Computed values

Ge3P4 in P-43m, (100) surface | RPBE | ΔE_C (RPBE) 4.18 eV
Zn15Au2Y2 (0001) in R-3m, rhombohedral | RPBE | ΔE_C (RPBE) 2.41 eV | ΔE_O (RPBE) -1.03 eV | difference in energy of adsorption (C minus O) at the GGA-RPBE level 3.44 eV
Co2TiB4 (001) in Immm, orthorhombic, slab: large | RPBE | ΔE_C (RPBE) 2.30 eV | ΔE_O (RPBE) 0.04 eV | difference in energy of adsorption (C minus O) at the GGA-RPBE level 2.257 eV